[DFT (r2SCAN)] alpha-PtNa2O3: rms vibrational amplitude of O in the a direction at 298 K = 0.073 Å, O rms displacement from equilibrium along b, ⟨u_b²⟩^(1/2), at 298 K = 0.074 Å, √⟨u_c²⟩ of O at 298 K = 0.075 Å